r2SCAN gives Mn4Ta5Hf in P4/mmm a Hf 5d electron count per atom (filled states) of 3.2, a centroid of the occupied Hf 5d PDOS (EF = 0) of -1.74 eV, a Ta 5d electron count per atom (filled states) of 4.0, a centroid of the occupied Ta 5d PDOS (EF = 0) of -2.61 eV, a Mn 3d electron count per atom (filled states) of 6.0 and a centroid of the occupied Mn 3d PDOS (EF = 0) of -1.90 eV. r2SCAN+rVV10 gives SnGe7Te8 in R3m a Te 5s electron count per atom (filled states) of 1.8, an occupied Te 5s band centre relative to the VBM of -11.73 eV, a Te 5p electron count per atom (filled states) of 4.1 and an occupied Te 5p band centre relative to the VBM of -3.37 eV. r2SCAN+rVV10 predicts that C32H20N4 in P-1 has a C 2p electron count per atom (filled states) of 2.8, an occupied C 2p band centre relative to the VBM of -5.69 eV, a H 1s electron count per atom (filled states) of 0.7, an occupied H 1s band centre relative to the VBM of -6.88 eV, a N 2p electron count per atom (filled states) of 3.4 and an occupied N 2p band centre relative to the VBM of -5.28 eV. r2SCAN gives V2Eu2SrO8 in R-3m an O 2p electron count per atom (filled states) of 4.8 and an occupied O 2p band centre relative to the VBM of -5.35 eV. r2SCAN+U predicts that Fe7H4P6O24 in P-1 has a Fe 3d electron count per atom (filled states) of 6.2, an occupied Fe 3d band centre relative to the VBM of -3.53 eV, a H 1s electron count per atom (filled states) of 0.4, an occupied H 1s band centre relative to the VBM of -9.80 eV, a P 3p electron count per atom (filled states) of 1.1 and an occupied P 3p band centre relative to the VBM of -7.25 eV. r2SCAN+rVV10 gives LuKFr2Cl6 in Fm-3m a K 3p electron count per atom (filled states) of 6.0, an occupied K 3p band centre relative to the VBM of -10.73 eV, a Lu 5d electron count per atom (filled states) of 1.8, a Lu 4f electron count per atom (filled states) of 14, an occupied Lu 4f band centre relative to the VBM of -2.19 eV and a Cl 3p electron count per atom (filled states) of 5.6. r2SCAN+rVV10 gives C20H22Br2N2O2 in P-1 a N 2p electron count per atom (filled states) of 2.9, an occupied N 2p band centre relative to the VBM of -6.49 eV, a Br 4p electron count per atom (filled states) of 5.7 and an occupied Br 4p band centre relative to the VBM of -0.22 eV. r2SCAN+rVV10 predicts that Sr2GeTe2S2 in P2_1/m has a Ge 4s electron count per atom (filled states) of 1.3, an occupied Ge 4s band centre relative to the VBM of -10.08 eV, a Ge 4p electron count per atom (filled states) of 2.4, a Te 5s electron count per atom (filled states) of 1.8, an occupied Te 5s band centre relative to the VBM of -10.62 eV and a Te 5p electron count per atom (filled states) of 4.8.